Calculated properties

1. Rb2NaTa3S9 in P-3m1, trigonal: GGA-PBEsol unit cell volume (Z = 1) 334.1 Å³
2. Hf5Au6In7 in P3m1, trigonal: r²SCAN unit cell volume (Z = 1) 402.5 Å³
3. CdHg2ZnTe4 in Amm2, orthorhombic: PET-OMat-S (machine-learned potential) conventional cell volume 557.9 Å³, number of formula units Z 2
4. TiWAl in P-6m2: GGA-PBE unit cell volume (3 atoms) 48.02 Å³
5. Rb2MgClBr3 in Immm, orthorhombic: GGA-PBEsol volume of the conventional unit cell 444.8 Å³, number of atoms in the cell 14, volume per atom 31.77 Å³
6. RbBiO2 in C2/c: r²SCAN volume of the unit cell 341.9 Å³, number of formula units Z 4
7. Mn3Al5 in I4/mmm, tetragonal: r²SCAN conventional cell volume (Z = 2) 225.4 Å³, volume per atom 14.09 Å³
8. Pt2Pd3Ge2Sn3 in P3m1, trigonal: PET-OMat-S (machine-learned potential) volume of the unit cell (10 atoms) 208.0 Å³
9. TaWCo6 in P4/mmm, tetragonal: vdW-DF-cx unit cell volume (Z = 1) 91.20 Å³, volume per atom 11.40 Å³
10. LaSbP2 in Cm, monoclinic: SevenNet-0 (machine-learned potential) cell volume (8 atoms) 197.2 Å³, volume per atom 24.65 Å³
11. BaGeO in R-3m, rhombohedral: r²SCAN volume of the conventional unit cell (hexagonal axes, 18 atoms) 462.2 Å³, volume per atom 25.68 Å³
12. BiSbTe3 in R3m, rhombohedral: r2SCAN+rVV10 unit-cell volume (hexagonal axes) 508.6 Å³, number of atoms in the cell 15
13. TaFe6Si6 in Cmmm, orthorhombic: PET-OMat-S (machine-learned potential) cell volume (Z = 2) 313.1 Å³
14. LaAl2 (lanthanum dialuminide) in P6/mmm, hexagonal: r²SCAN unit cell volume 73.67 Å³, number of formula units Z 1
15. Pd (palladium): EAM (force field) unit cell volume 58.88 Å³, number of atoms in the cell 4
16. Mg3MnTe4 in P-4m2, tetragonal: r2SCAN+rVV10 unit cell volume 262.2 Å³, number of atoms in the cell 8, volume per atom 32.77 Å³
17. InTe (indium(II) telluride) in C2/m, monoclinic: r2SCAN+rVV10 cell volume 1125 Å³, number of formula units Z 16
18. yavapaiite-type BaMo(PO4)2: r2SCAN+U cell volume (Z = 2) 340.1 Å³
19. CsPdC2N2Br in I4/mmm, tetragonal: LDA (remark: doubtful: it relaxed to a cell whose proportions differ from the given one's by over 8%) unit cell volume 644.9 Å³, number of atoms in the cell 28
20. SrCo2Al9 in P6/mmm, hexagonal: GGA-PBEsol volume of the conventional unit cell 206.6 Å³, number of formula units Z 1
21. TiNb5N6 in Cmmm, orthorhombic: GGA-PBE unit cell volume (24 atoms) 254.5 Å³, volume per atom 10.60 Å³
22. NaCaTiF6 in P-31c: r²SCAN cell volume V 252.0 Å³, number of formula units Z 2
23. Hf4CO in P2/m: WC unit cell volume (Z = 1) 93.13 Å³
24. α-quartz SiO2 in P3221: revPBE unit-cell volume (9 atoms) 120.2 Å³